DFT (r2SCAN) predicts that AgCr7N16 [Amm2] has a total spin moment per formula unit of 2.67 μB.